monoclinic tantalum dinitride in C2/m was studied in r2SCAN meta-GGA, where its E_form equals -0.96 eV/atom.